compound & symmetry & case & method & remark & ΔHf [eV atom⁻¹] & expt. \\
\hline
Ni17Lu2 & R-3m & - & r²SCAN & - & -0.2 & - \\
Cs2TiO3 & Cmcm & - & r²SCAN & - & -2.6 & - \\
BeSi2As2 & I-4m2 & - & r²SCAN & - & -0.2 & - \\
Bi3Y4As & Pm-3m & - & LAK & doubtful: it includes the strain energy of another functional's geometry & -1.0 & - \\
CuPSe & Cc & - & r²SCAN & - & -0.2 & - \\
ordered Ge0.5Si0.5C & P-4m2 & - & PBE & - & 0.1 & - \\
Cs2GeCl6 & Fm-3m & - & r²SCAN & - & -1.7 & formation enthalpy = -1451 kJ/mol (single crystal, 298 K) \\
KRbIF2 & I4/mmm & - & r²SCAN & - & -2.3 & - \\
ScFeSbO6 & P-31c & - & PBE & - & -1.9 & - \\
CaBaNH & R3m & - & PBE0 & - & -0.6 & - \\
InGaSe2 & P3m1 & sheet, 1 layer & PET-OMat-S (machine-learned potential) & doubtful: it includes the strain energy of another functional's geometry & -0.5 & - \\
AgRb2As & Cmcm & - & r²SCAN+rVV10 & - & -0.5 & - \\